Computed values

| Crystal | Symmetry | Case | Method | Result |
|---|---|---|---|---|
| Sc$_{2}$AsTe | R-3m, No. 166 | - | DFT (LDA) | average volume per atom 21 A^3/atom |
| Ba$_{2}$Rh$_{2}$Si$_{3}$Ge$_{3}$ | C2, No. 5 | uniaxial [001] strain of -0.75% | PET-OMAD-S (machine-learned potential) | lowest optical-branch frequency at the BZ center (negative for an imaginary mode) 81.25 cm-1 |
| VNiPd | Pmmm | - | DFT-r2SCAN | calculated energy gap 0.0 eV |
| In$_{3}$SnTe$_{4}$ | I4/mmm, No. 139 | - | r2SCAN+rVV10 | mean interband ε″ (800–2500 nm) 20 |